Computed values

ZrNbC2 (R-3m, #166) by MACE-MPA-0 (machine-learned potential) → unit cell volume (hexagonal axes) 146.3 Å³, number of formula units Z 3
Zn2STe (P3m1, #156) by PBEsol → unit cell volume 187.7 Å³, number of formula units Z 2
Sr2CdSb2 (Cmc21, #36) by HSE06 → unit cell volume (20 atoms) 682.7 Å³
CaLaCd2 (Fm-3m) by PBEsol → unit cell volume 446.3 Å³, number of atoms in the cell 16
TlBiCdTe3 (R3m, #160) by r²SCAN+rVV10 → unit cell volume (hexagonal axes, 18 atoms) 631.1 Å³
Na2SnO3 (Cmcm) by r2SCAN → unit cell volume (Z = 4) 351.8 Å³, volume per atom 14.66 Å³
K2NaNb3Se9 (P3m1) by MACE-MPA-0+D3(BJ) (machine-learned potential) → unit cell volume 395.3 Å³, number of atoms in the cell 15
Ga2Al5As7 (R3m, #160) by r2SCAN → unit cell volume (hexagonal axes, 42 atoms) 959.0 Å³